DFT results

tetragonal Zr$_5$MnFe$_4$ (P4/mmm) | DFT (r2SCAN) | net spin moment 0.00 μB per atom
monoclinic Ba$_2$YS$_3$ (C2/m) | r²SCAN+rVV10 | incompressibility 61 GPa
rhombohedral NH$_4$MnAs$_3$S$_6$ (R3) | DFT (r2SCAN) | Curie–Weiss temperature -17 K
Li3TaSe2Te2 (Cmm2) | MACE-MPA-0 (machine-learned potential) | lowest zone-center optical phonon frequency (negative if imaginary) 44.23 cm⁻¹
trigonal Rb$_2$TeO$_3$ (P321), biaxially strained by -0.75% in the (0001) plane | hybrid DFT (HSE06) | lowest zone-center optical phonon frequency (negative if imaginary) 55.09 cm⁻¹
Ag2PdCr2S6 (C2/m), neutral S vacancy, site 8j at 0.14 0.17 0.32, S-rich | DFT (r2SCAN) | defect formation energy (no ionic relaxation) 2.82 eV | total magnetic moment change ΔM 0.0 Bohr magnetons
triclinic Ta$_2$VF$_{12}$ (P-1) | r²SCAN+U+rVV10 shifted to the HSE06 gap | energy at which direct absorption first reaches 1 per micrometre 3.10 eV | calculated absorption onset relative to the band gap 0.04 eV | energy at which direct absorption first reaches 10 per micrometre 3.18 eV | coefficient of direct absorption for 589 nm light 0.00 per μm | ideal solar cell efficiency η (thickness L = 0.5 μm, direct absorption) 2.7 %
hexagonal HfZrCN (P-6m2) | PET-MAD-S 1.6 (machine-learned potential) | lowest zone-center optical phonon frequency (negative if imaginary) 83.78 cm⁻¹
tetragonal Sc$_5$Sb$_4$Te (I4/m) | r²SCAN+rVV10 | rms displacement of Sc along c at 298 K 0.093 Å | Sc RMS displacement ⊥ c at 298 K 0.095 Å | rms displacement of Sb along c at 298 K 0.083 Å | Sb RMS displacement ⊥ c at 298 K 0.084 Å | rms displacement of Te along c at 298 K 0.083 Å | Te RMS displacement ⊥ c at 298 K 0.087 Å
cubic MgCd$_3$Se$_4$ (P-43m) | r²SCAN and r²SCAN+rVV10 (remark: signs depend on the cell's orientation) | lattice-mediated part of the Pockels coefficient r$_{41}$ -0.74 pm/V
hexagonal Ca$_3$NiIn$_3$Sn$_2$ (P-62m) | DFT (r2SCAN) | wavelength at the reflectance minimum 420 nm | R at the reflectance dip 50 %
orthorhombic Y$_6$Rh$_5$Au (Cmmm) | DFT (r2SCAN) | optical dielectric constant (real part, 633 nm) -5.1 | imaginary part of the dielectric function at 633 nm 9.2
tetragonal VMo$_2$Ge (P4$_2$/mmc) | DFT (r2SCAN) | net spin moment 0.00 μB per atom
monoclinic (SCl$_3$)(ICl$_4$) (P2$_1$/c) | HSE06+D3 | calculated minimum direct band gap 3.04 eV | mass per unit volume 2.72 g cm⁻³ | formation energy with respect to competing phases -25 meV per atom
Co2Rh3Pt4 (C2/m) | DFT (r2SCAN) | ⟨V$_{Bader}$⟩(Co) 10.0 Å^3 | ⟨V$_{Bader}$⟩(Rh) 14.0 Å^3 | ⟨V$_{Bader}$⟩(Pt) 16.2 Å^3
tetragonal Fe$_2$Al$_3$(103) surface (I4/mmm), half a layer of Al termination above Fe | DFT (r2SCAN) | change in distance of the outermost Al atoms from the slab midplane on relaxation -0.12 Å
triclinic BaVF$_6$ (P-1) | r²SCAN+U (remark: without LO-TO splitting) | maximum zone-center phonon frequency (no LO-TO splitting) 617 cm⁻¹
hexagonal Hf$_4$GaC$_3$(0001) surface (P6$_3$/mmc) | DFT (r2SCAN) | γ$_{surf}$ 2.26 J/m^2
rhombohedral Pa$_4$NpO$_{10}$ (R-3m) | DFT (r2SCAN) | N(E$_F$) 0.36 per eV per atom
monoclinic Nb$_7$As$_4$ (C2/m) | DFT-PBEsol | superconducting gap Δ 0.40 meV | relative spread of the superconducting gap 35 % | London penetration depth λ$_L$ 99 nm | coherence length ξ 88 nm | Sommerfeld constant γ including the electron-phonon factor (1 + λ) 24 mJ/(K² mol of formula units) | N(E$_F$) for both spins 0.58 per eV per atom
rhombohedral SrSnS$_3$ (R-3c), keeping the BaSnS$_3$ lattice | DFT-PBEsol | lowest zone-center optical phonon frequency (negative if imaginary) -82.16 cm⁻¹
monoclinic LiTl$_3$Np$_2$Te$_6$ (C2/m) | r²SCAN+rVV10 | Tl 6s electron count per atom (filled states) 1.9 | thallium 6s band centre (filled states only, valence band top at zero) -4.51 eV | Tl 6p electron count per atom (filled states) 1.1 | Np 6d electron count per atom (filled states) 2.4 | Np 5f electron count per atom (filled states) 4.0 | neptunium 5f band centre (filled states only, valence band top at zero) -1.04 eV
orthorhombic Y$_2$ZnS$_4$ (Pnma) | DFT (r2SCAN) | high-frequency dielectric constant 5.43 | lattice contribution to the static dielectric constant 7.62 | refractive index 2.33 | optical anisotropy Δn 0.017 | normal-incidence reflectance below the band gap 0.159 | α$_{el}$ 23.9 Å³ per formula unit
tetragonal Ag$_2$ZnPbS$_4$ (I-4) | DFT (LDA) | lowest zone-center optical phonon frequency (negative if imaginary) 33.96 cm⁻¹